{"formula": "triclinic C18H14O2Te2", "sg": "No. 2", "xc": "r²SCAN+D3(BJ)", "unit cell volume (36 atoms) [Å³]": 417.0}
{"formula": "rhombohedral Pd3Pb4", "sg": "No. 166", "xc": "PET-MAD-S 1.6 (machine-learned potential)", "cell volume (hexagonal axes) [Å³]": 497.3, "number of atoms in the cell": 21}